Calculations on S3SbZn in C2/m with sX-LDA yield a theoretical minimum direct band gap of 0.726 eV.